Computed values

Co(C2H8N2)(C2O4) (P-1) by r²SCAN+rVV10 => elastic tensor component C45 -3.4 GPa, elastic tensor component C46 4.8 GPa, elastic tensor component C56 -8.3 GPa
Ag8Au2Sn (C2/m) by r²SCAN => elastic tensor component C44 36.4 GPa, elastic tensor component C55 16.4 GPa, elastic tensor component C66 38.2 GPa, elastic tensor component C15 -8.6 GPa, elastic tensor component C25 1.7 GPa, elastic tensor component C35 9.7 GPa
Fe2La2NSi2 (C2/m) by r²SCAN => elastic tensor component C44 68.3 GPa, elastic tensor component C55 35.9 GPa, elastic tensor component C66 59.7 GPa, elastic tensor component C15 -2.5 GPa, elastic tensor component C25 7.6 GPa, elastic tensor component C35 -28.6 GPa
BIr3Mg3Ni2 (P-62m) by r²SCAN => elastic tensor component C11 291 GPa, elastic tensor component C12 138 GPa, elastic tensor component C13 115 GPa, elastic tensor component C33 276 GPa, elastic tensor component C44 79.5 GPa
Sc2GaAl3 (Pmm2) by r²SCAN => elastic tensor component C44 73.1 GPa, elastic tensor component C55 83.8 GPa, elastic tensor component C66 85.1 GPa
Y2W2O9 (P21/c) by r²SCAN => elastic tensor component C11 271 GPa, elastic tensor component C12 103 GPa, elastic tensor component C13 97.9 GPa, elastic tensor component C22 222 GPa, elastic tensor component C23 68.5 GPa, elastic tensor component C33 226 GPa
Cd3Y (Cmcm) by r²SCAN => elastic tensor component C44 29.0 GPa, elastic tensor component C55 43.0 GPa, elastic tensor component C66 22.1 GPa
double perovskite Ca2GaO6Ta by r²SCAN => elastic tensor component C11 303 GPa, elastic tensor component C12 124 GPa, elastic tensor component C13 122 GPa, elastic tensor component C22 311 GPa, elastic tensor component C23 126 GPa, elastic tensor component C33 305 GPa
Dy2OS2 (P21/c) by r²SCAN => elastic tensor component C44 52.8 GPa, elastic tensor component C55 40.8 GPa, elastic tensor component C66 60.2 GPa, elastic tensor component C15 -12.8 GPa, elastic tensor component C25 -2.2 GPa, elastic tensor component C35 -6.8 GPa
As3Ge2Mg2P (C2) by r²SCAN => elastic tensor component C11 100 GPa, elastic tensor component C12 49.3 GPa, elastic tensor component C13 32.6 GPa, elastic tensor component C22 98.3 GPa, elastic tensor component C23 46.8 GPa, elastic tensor component C33 109 GPa
MoB3 (molybdenum triboride) (R-3m) by r²SCAN => elastic tensor component C11 626 GPa, elastic tensor component C12 101 GPa, elastic tensor component C13 162 GPa, elastic tensor component C33 433 GPa, elastic tensor component C44 256 GPa, elastic tensor component C14 10.5 GPa
HoNiAl2 (Cmcm) by r²SCAN => elastic tensor component C11 189 GPa, elastic tensor component C12 64.3 GPa, elastic tensor component C13 88.6 GPa, elastic tensor component C22 147 GPa, elastic tensor component C23 52.3 GPa, elastic tensor component C33 174 GPa
MnSe5Sr2Zr (Cmc21) by r²SCAN+rVV10 => elastic tensor component C44 23.5 GPa, elastic tensor component C55 29.0 GPa, elastic tensor component C66 26.9 GPa
BaCaMgSb2 (Cmc21) by r²SCAN+rVV10 => elastic tensor component C11 83.4 GPa, elastic tensor component C12 33.9 GPa, elastic tensor component C13 21.0 GPa, elastic tensor component C22 70.0 GPa, elastic tensor component C23 14.6 GPa, elastic tensor component C33 58.6 GPa
Al4CuPdSc2 (Amm2) by r²SCAN => elastic tensor component C44 61.7 GPa, elastic tensor component C55 74.2 GPa, elastic tensor component C66 106 GPa
CoLa2Si3 (Fmmm) by r²SCAN => elastic tensor component C44 54.3 GPa, elastic tensor component C55 65.3 GPa, elastic tensor component C66 58.7 GPa
C24H16F4I2N2 (P-1) by r²SCAN+rVV10 => elastic tensor component C11 49.1 GPa, elastic tensor component C12 23.7 GPa, elastic tensor component C13 16.0 GPa, elastic tensor component C22 24.3 GPa, elastic tensor component C23 10.7 GPa, elastic tensor component C33 14.7 GPa
FeMn5Nb6 (Immm) by r²SCAN => elastic tensor component C44 73.4 GPa, elastic tensor component C55 135 GPa, elastic tensor component C66 72.5 GPa
As4Cd2SiSn (I-4) by r²SCAN+rVV10 => elastic tensor component C11 92.0 GPa, elastic tensor component C12 49.3 GPa, elastic tensor component C13 52.0 GPa, elastic tensor component C33 83.0 GPa, elastic tensor component C44 40.2 GPa, elastic tensor component C66 37.7 GPa
NaTiVS4 (Cm) by r²SCAN => elastic tensor component C46 -3.6 GPa
Mg2O8Pt3 (R-3m) by r²SCAN => elastic tensor component C11 263 GPa, elastic tensor component C12 105 GPa, elastic tensor component C13 85.0 GPa, elastic tensor component C33 235 GPa, elastic tensor component C44 16.8 GPa, elastic tensor component C14 -0.6 GPa
Tl2CaBr4 (Pbam) by r²SCAN+rVV10 => elastic tensor component C44 8.7 GPa, elastic tensor component C55 13.0 GPa, elastic tensor component C66 10.1 GPa
ordered TiGe0.125Si0.875 (P-1) by r²SCAN => elastic tensor component C45 -26.5 GPa, elastic tensor component C46 0.0 GPa, elastic tensor component C56 0.1 GPa
Al2InPdPt2Zr3 (Amm2) by r²SCAN => elastic tensor component C44 74.7 GPa, elastic tensor component C55 87.8 GPa, elastic tensor component C66 90.6 GPa
Y4AuSeS2 (P2/m) by r²SCAN => elastic tensor component C11 127 GPa, elastic tensor component C12 45.8 GPa, elastic tensor component C13 64.7 GPa, elastic tensor component C22 140 GPa, elastic tensor component C23 67.1 GPa, elastic tensor component C33 115 GPa
AgMn3Pd4 (Pmmm) by r²SCAN => elastic tensor component C44 67.1 GPa, elastic tensor component C55 94.2 GPa, elastic tensor component C66 95.2 GPa
BNd3O9W (P63) by r²SCAN => elastic tensor component C11 221 GPa, elastic tensor component C12 97.0 GPa, elastic tensor component C13 89.9 GPa, elastic tensor component C33 213 GPa, elastic tensor component C44 56.6 GPa
Ba2MgSi2O7 (dibarium magnesium disilicate) (P-421m) by r²SCAN => elastic tensor component C11 147 GPa, elastic tensor component C12 65.9 GPa, elastic tensor component C13 63.3 GPa, elastic tensor component C33 137 GPa, elastic tensor component C44 44.7 GPa, elastic tensor component C66 50.8 GPa
Fe10O11 (P-1) by r²SCAN+U => elastic tensor component C11 257 GPa, elastic tensor component C12 123 GPa, elastic tensor component C13 124 GPa, elastic tensor component C22 279 GPa, elastic tensor component C23 120 GPa, elastic tensor component C33 244 GPa
YAuS2 (Pnma) by r²SCAN => elastic tensor component C44 6.1 GPa, elastic tensor component C55 24.6 GPa, elastic tensor component C66 21.1 GPa
CrMn3O24P6 (R3) by r²SCAN+U => elastic tensor component C15 6.0 GPa
Ni2Sn4Sr3 (C2/m) by r²SCAN => elastic tensor component C11 67.2 GPa, elastic tensor component C12 39.3 GPa, elastic tensor component C13 31.2 GPa, elastic tensor component C22 114 GPa, elastic tensor component C23 27.9 GPa, elastic tensor component C33 86.1 GPa